hybrid DFT (HSE06) run on amorphous Hf2Si2O5N2, W on Hf's site (remark: this method missed its lab check in oxides; a learned potential made the glass; only 3 of 6 sites gave a value) finished: standard deviation of the site distribution of vertical levels for the 0 to -1 transition, referenced to the valence band top = 0.05 eV
hybrid DFT (HSE06) run on O66.67Zr33.33 glass, Ni_i (remark: this method missed its lab check; a learned potential made the glass; only 3 of 6 sites gave a value; often inside a band) finished: standard deviation of the site distribution of vertical levels for the +2 to +3 transition, referenced to the valence band top = 0.16 eV
hybrid DFT (HSE06) run on Ga40O60 glass, F_O (remark: this method missed its lab check; a learned potential made the glass; only 3 of 6 sites gave a value) finished: standard deviation of the site distribution of vertical levels for the -1 to 0 transition, referenced to the valence band top = 0.64 eV
hybrid DFT (HSE06) run on amorphous Zr2Al2O7, P on O's site (remark: this method missed its lab check; a learned potential made the glass; only 2 of 6 sites gave a value) finished: standard deviation of the site distribution of vertical levels for the +1 to 0 transition, referenced to the valence band top = 0.11 eV
hybrid DFT (HSE06) run on amorphous InGaZnO4, Pt at an interstitial site (remark: this method missed its lab check; a learned potential made the glass; often inside a band) finished: standard deviation of the site distribution of vertical levels for the +2 to +3 transition, referenced to the valence band top = 0.17 eV
hybrid DFT (HSE06) run on Hf33.33O66.67 glass, La_Hf (remark: this method missed its lab check; a learned potential made the glass; only 3 of 6 sites gave a value) finished: standard deviation of the site distribution of vertical levels for the 0 to -1 transition, referenced to the valence band top = 0.18 eV
hybrid DFT (HSE06) run on La18.18O63.64Si18.18 glass, O_i (remark: this method missed its lab check; a learned potential made the glass; only 2 of 6 sites gave a value) finished: standard deviation of the site distribution of vertical levels for the 0 to +1 transition, referenced to the valence band top = 0.01 eV
hybrid DFT (HSE06) run on amorphous MgAl2O4, interstitial H (remark: this method missed its lab check; a learned potential made the glass; only 2 of 6 sites gave a value) finished: standard deviation of the site distribution of vertical levels for the -1 to 0 transition, referenced to the valence band top = 0.45 eV
hybrid DFT (HSE06) run on Al40O60 glass, Se_O (remark: this method missed its lab check; a learned potential made the glass; often inside a band) finished: standard deviation of the site distribution of vertical levels for the +1 to +2 transition, referenced to the valence band top = 0.21 eV
hybrid DFT (HSE06) run on amorphous SrTiO3, N on O's site (remark: this method missed its lab check; a learned potential made the glass; often inside a band) finished: standard deviation of the site distribution of vertical levels for the 0 to +1 transition, referenced to the valence band top = 0.36 eV
hybrid DFT (HSE06) run on Al50N50 glass, Ag_i (remark: this method missed its lab check in oxides; a learned potential made the glass; only 2 of 6 sites gave a value) finished: standard deviation of the site distribution of vertical levels for the +3 to +2 transition, referenced to the valence band top = 0.32 eV
hybrid DFT (HSE06) run on O71.43Ta28.57 glass, Cu_Ta (remark: this method missed its lab check; a learned potential made the glass) finished: standard deviation of the site distribution of vertical levels for the -1 to -2 transition, referenced to the valence band top = 0.24 eV, standard deviation of the site distribution of vertical levels for the -2 to -3 transition, referenced to the valence band top = 0.34 eV, standard deviation of the site distribution of vertical levels for the -3 to -2 transition, referenced to the valence band top = 0.23 eV, standard deviation of the site distribution of vertical levels for the -4 to -3 transition, referenced to the valence band top = 0.61 eV
hybrid DFT (HSE06) run on Al25Hf12.5O62.5 glass, Si_O (remark: this method missed its lab check; a learned potential made the glass; only 2 of 6 sites gave a value) finished: standard deviation of the site distribution of vertical levels for the +2 to +1 transition, referenced to the valence band top = 0.14 eV
hybrid DFT (HSE06) run on N18.18O45.45Si36.36 glass, H_O (remark: this method missed its lab check in oxides; a learned potential made the glass; HSE06 spreads holes too much in silica; only 3 of 6 sites gave a value) finished: standard deviation of the site distribution of vertical levels for the +1 to 0 transition, referenced to the valence band top = 0.47 eV
hybrid DFT (HSE06) run on O60Sc40 glass, N_i (remark: this method missed its lab check; a learned potential made the glass) finished: standard deviation of the site distribution of vertical levels for the -3 to -2 transition, referenced to the valence band top = 0.38 eV
hybrid DFT (HSE06) run on N40O20Si40 glass, Sn_Si (remark: this method missed its lab check in oxides; a learned potential made the glass) finished: standard deviation of the site distribution of vertical levels for the -1 to 0 transition, referenced to the valence band top = 0.23 eV, standard deviation of the site distribution of vertical levels for the -2 to -1 transition, referenced to the valence band top = 0.50 eV